| crystal | symmetry | functional | formation enthalpy [eV per atom] |
|---|---|---|---|
| Au2 Bi2 Ca1 Sr1 | P-3m1 | r2SCAN+rVV10 | -0.78 |
| Na1 S6 Tl3 U2 | C2/m | r2SCAN+rVV10 | -1.25 |